Ga$_{2}$SnO$_{4}$ (Ama2) / DFT-r2SCAN (remark: signs depend on the cell's orientation) / ionic contribution to the electro-optic coefficient r$_{51}$ 7.18 pm/V / ionic contribution to the electro-optic coefficient r$_{42}$ 2.48 pm/V / ionic contribution to the electro-optic coefficient r$_{33}$ 1.03 pm/V / ionic contribution to the electro-optic coefficient r$_{13}$ 1.69 pm/V / ionic contribution to the electro-optic coefficient r$_{23}$ 1.56 pm/V
AgZnPS$_{4}$ (Pna2$_{1}$) / DFT-r2SCAN (remark: signs depend on the cell's orientation) / ionic contribution to the electro-optic coefficient r$_{33}$ -0.95 pm/V / ionic contribution to the electro-optic coefficient r$_{51}$ 0.75 pm/V / ionic contribution to the electro-optic coefficient r$_{23}$ 0.73 pm/V / ionic contribution to the electro-optic coefficient r$_{13}$ 0.38 pm/V / ionic contribution to the electro-optic coefficient r$_{42}$ 0.59 pm/V